Computed values

According to r²SCAN, Au2Gd (#139) has a Gd-5d N(E_F) per eV per Gd atom of 0.61, a Gd-4f N(E_F) per eV per Gd atom of 0.041 and an Au-5d N(E_F) per eV per Au atom of 0.037.
At the r²SCAN level, CaLaMg2Co (P4/mmm) shows a Ca-3d N(E_F) per eV per Ca atom of 0.45, a La-5d N(E_F) per eV per La atom of 0.66, a La-4f N(E_F) per eV per La atom of 0.12 and a Co-3d N(E_F) per eV per Co atom of 0.49.